Calculated properties

r2SCAN gives Rh2Ga [Pnma] a magnetic moment of 0.00 μB/atom.